Calculated properties

MgMo₂Ir₃ (P4/mmm, no. 123)
functional: r2SCAN
bulk modulus K: 239 GPa